DFT results

Calculations on a tetragonal MgGeAs2(001)/cubic ZnTe(100) heterostructure with r2SCAN+rVV10 with HSE06 band edges (remark: not checked against measurements) yield a VBM of the film relative to the substrate of -0.38 eV and a CBM of the film relative to the substrate of -0.90 eV.
Calculations on a tetragonal Bi2O2Se(101)/hexagonal MoSe2(0001) heterostructure, coincidence cell 2 with r2SCAN+rVV10 with HSE06 band edges yield a VBM of the film relative to the substrate of 0.394 eV and a CBM of the film relative to the substrate of -0.0588 eV.
Calculations on a monoclinic LaTaO4(100)/orthorhombic P(010) heterostructure with r2SCAN+rVV10 with HSE06 band edges yield a VBM of the film relative to the substrate of -2.62 eV and a CBM of the film relative to the substrate of 1.98 eV.
Calculations on a cubic CdS(111)B/rhombohedral InSe(0001) heterostructure, coincidence cell 2 with r2SCAN+rVV10 with HSE06 band edges yield a VBM of the film relative to the substrate of 0.234 eV and a CBM of the film relative to the substrate of 1.22 eV.
With r2SCAN+rVV10 with HSE06 band edges, we obtain for a cubic CaF2(110)/cubic ZnSe(110) heterostructure a VBM of the film relative to the substrate of -4.59 eV and a CBM of the film relative to the substrate of 2.56 eV.
With r2SCAN+rVV10 with HSE06 band edges, we obtain for a monoclinic Sc2Si2O7(110)/monoclinic Y2GeO5(20-1) heterostructure a VBM of the film relative to the substrate of -0.58 eV and a CBM of the film relative to the substrate of -0.06 eV.
With r2SCAN+rVV10 with HSE06 band edges, we obtain for P-3m1 AgScSe2(10-12) on R-3m LaCuO2(01-12) a VBM of the film relative to the substrate of 1.26 eV and a CBM of the film relative to the substrate of -1.20 eV.
With r2SCAN+rVV10 with HSE06 band edges, we obtain for a tetragonal InGaAs2(100) [zincblende (110)]/trigonal ZrSe2(0001) heterostructure a VBM of the film relative to the substrate of 0.61 eV and a CBM of the film relative to the substrate of 0.32 eV.
Calculations on a tetragonal TbVO4(110)/SiO2(001) [I-42d] heterostructure with r2SCAN+rVV10 with HSE06 band edges (remark: 4f levels left out) yield a VBM of the film relative to the substrate of 0.00 eV and a CBM of the film relative to the substrate of -3.38 eV.
With r2SCAN+rVV10 with HSE06 band edges, we obtain for a cubic Na2Te(111)/cubic GaSb(110) heterostructure, coincidence cell 3 a VBM of the film relative to the substrate of -0.121 eV and a CBM of the film relative to the substrate of 1.98 eV.
Calculations on a cubic InAs(110)/monoclinic As2Te3(201) heterostructure with r2SCAN+rVV10 with HSE06 band edges yield a VBM of the film relative to the substrate of 0.20 eV and a CBM of the film relative to the substrate of -0.18 eV.
With r2SCAN+rVV10 with HSE06 band edges, we obtain for a rhombohedral RbDyO2(0001)/tetragonal SnO2(101) heterostructure (remark: 4f levels left out) a VBM of the film relative to the substrate of 2.37 eV and a CBM of the film relative to the substrate of 4.55 eV.
Calculations on a monoclinic GaTe(20-1)/orthorhombic Ba3P4(110) heterostructure with r2SCAN+rVV10 with HSE06 band edges yield a VBM of the film relative to the substrate of -0.99 eV and a CBM of the film relative to the substrate of -0.41 eV.
With r2SCAN+rVV10 with HSE06 band edges, we obtain for a trigonal CdAs2O6(10-12)/tetragonal BaHCl(001) heterostructure a VBM of the film relative to the substrate of -2.33 eV and a CBM of the film relative to the substrate of -2.54 eV.
With r2SCAN+rVV10, we obtain for a tetragonal MgSiAs2(001)/cubic AlAs(100) heterostructure, coincidence cell 2 (remark: not checked against measurements) a VBM of the film relative to the substrate of 0.26 eV and a CBM of the film relative to the substrate of 0.03 eV.
Calculations on a rhombohedral La4Ti3O12(10-14)/tetragonal BaMoO4(001) heterostructure with r2SCAN+rVV10 with HSE06 band edges yield a VBM of the film relative to the substrate of 1.67 eV and a CBM of the film relative to the substrate of 0.639 eV.
With HSE06, we obtain for I-42d AgAlSe2(103) on I-42d CuAlTe2(103), fit 3 (remark: not checked against measurements) a VBM of the film relative to the substrate of -1.03 eV and a CBM of the film relative to the substrate of -0.83 eV.
Calculations on a tetragonal AlInAs2(112) [zincblende (110)]/tetragonal ZnSnAs2(110) heterostructure, coincidence cell 2 with r2SCAN+rVV10 with dielectric-dependent hybrid r2SCAN band edges (remark: not checked against measurements) yield a VBM of the film relative to the substrate of -0.34 eV and a CBM of the film relative to the substrate of 0.63 eV.
With r2SCAN+rVV10 with HSE06 band edges, we obtain for R-3 Ba2BiSbO6(10-14) on F-43m CdSe(110) a VBM of the film relative to the substrate of -0.796 eV and a CBM of the film relative to the substrate of 0.515 eV.
Calculations on a cubic AlAs(110)/rhombohedral AlF3(10-14) heterostructure with r2SCAN+rVV10 with HSE06 band edges yield a VBM of the film relative to the substrate of 6.95 eV and a CBM of the film relative to the substrate of -1.82 eV.
Calculations on P63mc BeO(0001)A on R-3 CaSnO3(0001) with r2SCAN+rVV10 with HSE06 band edges yield a VBM of the film relative to the substrate of 1.71 eV and a CBM of the film relative to the substrate of 6.51 eV.
Calculations on a tetragonal Cu2WS4(001)/tetragonal CuBSe2(101) heterostructure with r2SCAN+rVV10 with HSE06 band edges yield a VBM of the film relative to the substrate of -1.31 eV and a CBM of the film relative to the substrate of -1.36 eV.
With r2SCAN+rVV10 with HSE06 band edges, we obtain for a cubic AgSbF6(110)/cubic CsPbF3(110) heterostructure a VBM of the film relative to the substrate of -2.79 eV.
With r2SCAN+rVV10 with HSE06 band edges, we obtain for a rhombohedral CsICl2(10-11)/tetragonal HgCdTe2(112) [zincblende (110)] heterostructure a VBM of the film relative to the substrate of -1.54 eV and a CBM of the film relative to the substrate of 1.23 eV.
Calculations on a cubic TiPtSn(110)/trigonal Te(10-10) heterostructure with r2SCAN+rVV10 with HSE06 band edges yield a VBM of the film relative to the substrate of -0.31 eV and a CBM of the film relative to the substrate of 0.49 eV.
With r2SCAN+rVV10 with HSE06 band edges, we obtain for a cubic ErNiSb(110)/tetragonal CuGaSe2(110) heterostructure (remark: 4f levels left out) a VBM of the film relative to the substrate of 0.550 eV and a CBM of the film relative to the substrate of -0.416 eV.
With HSE06, we obtain for a tetragonal CdSiAs2(110)/cubic GaAs(110) heterostructure (remark: not checked against measurements) a VBM of the film relative to the substrate of -0.18 eV and a CBM of the film relative to the substrate of -0.05 eV.
Calculations on an orthorhombic InGaN2(100) [wurtzite (11-20)]/tetragonal Cu2ZnGeSe4(001) heterostructure with r2SCAN+rVV10 with HSE06 band edges yield a VBM of the film relative to the substrate of -0.18 eV and a CBM of the film relative to the substrate of 0.62 eV.
With r2SCAN+rVV10 with HSE06 band edges, we obtain for an orthorhombic SrN6(011)/orthorhombic SrZrO3(001) heterostructure a VBM of the film relative to the substrate of 0.366 eV and a CBM of the film relative to the substrate of -0.0238 eV.
With r2SCAN+rVV10 with HSE06 band edges, we obtain for R-3m GeSb2Te4(0001) on R-3m YOF(0001) a VBM of the film relative to the substrate of 2.73 eV.
With r2SCAN+rVV10 with HSE06 band edges, we obtain for a cubic AgBr(100)/tetragonal AgAlS2(101) heterostructure a VBM of the film relative to the substrate of -0.12 eV and a CBM of the film relative to the substrate of -1.36 eV.
Calculations on a tetragonal MgGeAs2(110)/tetragonal AgGaSe2(110) heterostructure, coincidence cell 3 with HSE06 (remark: this method missed its lab check) yield a VBM of the film relative to the substrate of 0.38 eV and a CBM of the film relative to the substrate of 0.51 eV.